DFT results

When La2SiAt2 in P-3m1 is calculated with r2SCAN+rVV10, the CBM effective mass is 0.40 m₀. We ran r2SCAN meta-GGA on cubic La₂O₃ in Ia-3, cubic and found that its CBM effective mass is 0.73 m₀. We ran r2SCAN+D3(BJ) on CH₄N₂Se in Pmc2₁, orthorhombic (+1.8% [100]/[001] shear strain) and found that its CBM effective mass is 2.10 m₀. When lithium bismuth bromide (Li₃BiBr₆) in C2, monoclinic is calculated with r2SCAN+rVV10, the CBM effective mass is 1.20 m₀. When alpha-Zr(SO₄)₂ is calculated with r2SCAN meta-GGA, the CBM effective mass is 1.90 m₀. When a 2D slab of Ge₃S₂I₂ in C2/m, monoclinic (layer count 2) is calculated with r2SCAN+rVV10, the CBM effective mass is 0.15 m₀. When Ag2TiSnS4 in Pmn21 is calculated with r2SCAN meta-GGA, the CBM effective mass is 1.40 m₀. When YGeTaO₆ in P312, trigonal is calculated with r2SCAN meta-GGA, the CBM effective mass is 0.68 m₀. When praseodymium samarium nitride (Pr₂SmN₃) in P-3m1, trigonal is calculated with r2SCAN meta-GGA, the CBM effective mass is 0.12 m₀. We ran r2SCAN+rVV10 on US4Cl in P-1 and found that its CBM effective mass is 6.50 m₀. We ran r2SCAN+rVV10 on Cs2VTe3 in Cmcm and found that its CBM effective mass is 1.80 m₀. When rubidium gallium sulfide (RbGaS₂) in C2/c, monoclinic is calculated with r2SCAN+rVV10, the CBM effective mass is 0.33 m₀. When barium yttrium manganese oxide (BaYMn₂O₅) in P4/nmm, tetragonal is calculated with HSE06 hybrid DFT, the CBM effective mass is 0.63 m₀. We ran r2SCAN meta-GGA on strontium cadmium oxide (Sr₃CdO₄) in Cmmm, orthorhombic and found that its CBM effective mass is 0.34 m₀. When potassium thorium phosphide (K₂ThP₂) in P-3m1, trigonal is calculated with r2SCAN+rVV10, the CBM effective mass is 0.88 m₀. We ran HSE06 + SOC on stannite Cu₂HgGeTe₄ and found that its CBM effective mass is 0.17 m₀. We ran SCAN on SrGeF₆ in R-3m, rhombohedral and found that its CBM effective mass is 0.60 m₀. We ran GGA-PBEsol on BaSrYTaO₆ in I-4, tetragonal (remark: doubtful) and found that its CBM effective mass is 0.87 m₀. We ran rVV10 on ytterbium bromide (YbBr₂) in P-3m1, trigonal and found that its CBM effective mass is 0.27 m₀. When SrAgBr₂Cl in P2₁/m, monoclinic is calculated with r2SCAN+rVV10, the CBM effective mass is 0.38 m₀. We ran HSE06 hybrid DFT on PbZn₅S₅Se in P3m1, trigonal and found that its CBM effective mass is 1.01 m₀. When cesium neodymium actinium telluride (Cs₃NdAc₂Te₆) in C2/m, monoclinic is calculated with r2SCAN+rVV10, the CBM effective mass is 0.50 m₀. When CrBrCl₂ in C2/m, monoclinic is calculated with r2SCAN+U+rVV10, the CBM effective mass is 2.70 m₀. When NaLiCoBr4 in I-4 is calculated with r2SCAN+U+rVV10, the CBM effective mass is 18.00 m₀.